Calculated properties

Cd2AsI [Pbam, No. 55] was studied in Boltzmann equation in r2SCAN+rVV10, where its proportion of κL due to wave-like phonon tunnelling at 300 K (Boltzmann equation, r2SCAN) equals 15.74 %, its κph anisotropy ratio (max/min, 300 K, r2SCAN-BTE) equals 2.18, its lattice thermal conductivity along the least conductive direction at 300 K (BTE, r2SCAN) equals 0.45 W/mK, its r2SCAN Boltzmann-equation mean phonon linewidth relative to frequency at 300 K equals 5.38 % and its r²SCAN+rVV10 κl,avg at T = 300 K equals 0.73 W/mK.
U2Pt2Sn [P42/mnm, No. 136] was studied in r2SCAN, where its EFG tensor eigenvalue Vzz for Sn equals 2.24 ×10²¹ V/m² and its ηQ(Sn) equals 0.00.
Within r2SCAN, BaBPO5 [P3221, No. 154] is found to have a distance to the convex hull of 0.0 meV/atom, an E_coh of 6.13 eV/atom and a density of 4.18 g cm⁻³.
PtS2 [P-3m1] was studied in r2SCAN+rVV10, where its E_exf per unit area equals 21.6 meV/Å², its exfoliation energy per atom equals 79 meV/atom and its ionisation energy I of the free-standing layer equals 6.68 eV.
Within HSE06, L21 TiCu2Al (-0.8% (001) biaxial strain) is found to have a lowest zone-center optical phonon frequency (negative if imaginary) of 147.2 cm^-1.
Within HSE06, Ba3MgGe2O8 [P-3m1, No. 164] is found to have a computed minimum direct band gap of 5.96 eV and a computed band gap with SOC of 5.83 eV.
Within r2SCAN + SOC, hole carriers in W3Te2Se4 [P-6m2, No. 187] (remark: The undoped crystal's own electrons and holes change the coefficient by 10 μV/K or more up to 10¹⁸ per cm³ at 600 K and up to 10¹⁹ at 900 K, and the second set's often at heavier doping and lower temperature too. Those values, of which some even have their sign reversed, hang on the gap, and on giving electrons and holes the same relaxation time. r2SCAN usually makes a gap too narrow. HSE06 gives these bands a gap of 0.77 eV) is found to have an absolute Seebeck coefficient S(T = 300 K) at doping level N = 1e+18 cm⁻³ of 441 μV/K, an absolute Seebeck coefficient S(T = 300 K) at doping level N = 1e+19 cm⁻³ of 243 μV/K, an absolute Seebeck coefficient S(T = 300 K) at doping level N = 1e+20 cm⁻³ of 65 μV/K and an absolute Seebeck coefficient S(T = 300 K) at doping level N = 1e+21 cm⁻³ of 44 μV/K.
Within r2SCAN, SiP2O7 [P21/c, No. 14] (temp. 600 K) is found to have a force from third-order IFCs as % of that from second-order IFCs at classical thermal displacements of 16, a percentage of the inverse lifetime of heat-carrying phonons due to four-phonon collisions of 8 and a Wigner coherence term as a percentage of total κL of 9.